First-principles data

At the r²SCAN level, AlCuHf (Imma) shows a Js of 0.23 T and a spin polarization at the Fermi level of -8 %.

At the r²SCAN level, SnAg₂SrGe (I4mm) shows a worst-axis resistivity scaling figure of merit ρ0 × λ of 19.2 ×10⁻¹⁶ Ω m².

According to r²SCAN+rVV10, Al(OH)₂Br·2H₂O (C2/c) has a longitudinal speed of sound of 4.13 km s⁻¹, a shear sound velocity of 2.08 km s⁻¹, an average elastic wave velocity vm of 2.33 km s⁻¹, a Debye temperature TD of 315 K and a κ_min of 0.95 W/m·K.

According to r²SCAN, the (10-10) surface of Laves phase U2Fe3Ge (P63/mmc) (ending in 2 Ge over 2 Fe) has a workfunction of 4.7 eV.

According to r²SCAN+rVV10, a LaRh(001)/ErAuSn(110) junction, fit 2 (remark: this method failed a lab check: work of separation) has an interface separation energy of 2.23 J/m².

At the r²SCAN level, a (001)-oriented ZnPtY surface (Pnma) (top layer Zn, then Pt) shows a surface energy per unit area of 1.5 J/m².

According to AM05, AuAg₂ (Immm) has a density of states within about 0.2 eV of the Fermi energy of 0.272 states/eV per atom and a mean magnitude of the group velocity on the Fermi surface of 11.36 10⁵ m/s.

At the r²SCAN level, Al₄Pd₂Ni₁₃Ta (P4/mmm) shows a G of 98 GPa and a Young's modulus of 254 GPa.

According to r²SCAN, the HfSiO₄/crystalline Ir interface, with 2 O/nm² at the interface (remark: a learned potential made the glass) has a metal work function after separation from the dielectric of 5.888 eV and an unrelaxed work of separation of 1.198 J/m².

According to r²SCAN, Ba4IrIn (C2/c) has an In-site Vzz of -6.75 ×10²¹ V/m², an asymmetry parameter of the electric field gradient at In of 0.32, an unsigned quadrupole coupling constant (QCC) of In of 126 MHz and a frequency of the uppermost In NQR line of 20.8 MHz.

According to r²SCAN+rVV10, a Zr₅Te₆(101̄1)/cubic GeTe(100) junction has a shortest nearest-neighbor distance across the interface of 2.81 Å and an interface dipole Δ of -0.0629 eV.

At the r²SCAN level, V₂BaSiO₈ (C2/m) shows a K/μ of 1.67, a longitudinal speed of sound of 5.55 km s⁻¹, a shear sound velocity of 3.20 km s⁻¹, an average elastic wave velocity vm of 3.56 km s⁻¹, a Debye temperature TD of 438 K and a κ_min of 1.1 W/m·K.